First-principles data

| Crystal | Space group | Functional | Result |
|---|---|---|---|
| Tb3Fe5O12 garnet | - | r2SCAN+U | nearest neighbours (Fe–O) 1.87 Å; nearest neighbours (Tb–O) 2.36 Å |
| LiMnPaSe4 | Imma, #74 | r2SCAN+rVV10 | nearest neighbours (Li–Se) 2.56 Å; nearest neighbours (Mn–Se) 2.68 Å; nearest neighbours (Pa–Se) 2.72 Å |
| K2CeReO6 | P4mm, #99 | r2SCAN+U | nearest neighbours (Re–O) 1.73 Å; nearest neighbours (Ce–O) 2.19 Å; nearest neighbours (K–O) 2.89 Å |
| Tl4Ra3O9 | R32 | r²SCAN | nearest neighbours (Tl–O) 2.22 Å; nearest neighbours (Ra–O) 2.77 Å |
| Y2Ir4GaGe3 | P-4m2, #115 | r²SCAN | nearest neighbours (Ir–Ge) 2.40 Å; nearest neighbours (Ir–Ga) 2.49 Å; nearest neighbours (Y–Ir) 3.17 Å |
| Zn3Fe9(PO4)8 | P-1, #2 | r2SCAN+U | nearest neighbours (P–O) 1.53 Å; nearest neighbours (Fe–O) 2.04 Å; nearest neighbours (Zn–O) 2.09 Å |
| Cu3Ru4O12 | Im-3, #204 | r²SCAN | nearest neighbours (Cu–O) 1.88 Å; nearest neighbours (Ru–O) 1.97 Å |
| SrCaSbF2 | I4mm, #107 | r²SCAN | nearest neighbours (Ca–F) 2.33 Å; nearest neighbours (Sr–F) 2.46 Å; nearest neighbours (Ca–Sb) 3.44 Å |
| SrIrO3 | P-1, #2 | r²SCAN | nearest neighbours (Ir–O) 1.98 Å; nearest neighbours (Sr–O) 2.45 Å |
| AlNbO4 | Pbcn | r²SCAN | nearest neighbours (Al–O) 1.88 Å; nearest neighbours (Nb–O) 1.91 Å |
| Na2CuPdF8 | Cmmm, #65 | r²SCAN | nearest neighbours (Cu–F) 1.82 Å; nearest neighbours (Pd–F) 1.91 Å; nearest neighbours (Na–F) 2.21 Å |
| NbWMo2 | P4/mmm, #123 | r²SCAN | nearest neighbours (Nb–Mo) 2.76 Å; nearest neighbours (W–Mo) 2.76 Å |
| SnSbF6 | Fm-3m, #225 | r²SCAN | nearest neighbours (Sn–F) 2.15 Å; nearest neighbours (Sb–F) 2.18 Å |
| LaPt2GaAl | I-4m2, #119 | r²SCAN | nearest neighbours (Pt–Al) 2.54 Å; nearest neighbours (Pt–Ga) 2.54 Å; nearest neighbours (La–Pt) 3.29 Å |
| Na2Si3O7 | P2_1/c, #14 | r²SCAN | nearest neighbours (Si–O) 1.56 Å; nearest neighbours (Na–O) 2.23 Å |
| C5H3Br2N | Pnma, #62 | r2SCAN+rVV10 | nearest neighbours (C–H) 1.08 Å; nearest neighbours (C–N) 1.31 Å; nearest neighbours (C–C) 1.39 Å; nearest neighbours (C–Br) 1.89 Å |